Computed values

DFT (r2SCAN) run on C2 Mn1 Sc1 (space group P6_3/mmc) finished: cell volume V (Z = 2) = 85.12 Å³, volume per atom = 10.64 Å³
DFT (r2SCAN) run on LiTl4F5 (space group I4/m) finished: cell volume V = 364.2 Å³, number of formula units Z = 2, volume per atom = 18.21 Å³